Computed values

formula; symmetry; case; theory; remark; result
Mg14ZnMnO16 (magnesium zinc manganese oxide); Pmmm; -; r²SCAN; -; "T_ord (mean field) 160 K; paramagnetic Curie–Weiss temperature -156 K; magnon energy bandwidth 17 meV; maximum magnon propagation speed 11 km/s"
Ag2InGaTe4 (silver indium gallium telluride); I-4; vanadium-for-gallium substitution, defect formation energy minimized over growth conditions; r2SCAN+rVV10 with HSE06 band edges; further charges may be stable; defect formation enthalpy with the Fermi energy at midgap 0.78 eV
CaAl2O4; P21/m; (010) surface, 3.8 Å film; HSEsol; -; surface ionisation energy 6.42 eV
C7H8ClN3O4S2; P21; -; r2SCAN+rVV10; -; [101] hole mass 5.6 m_e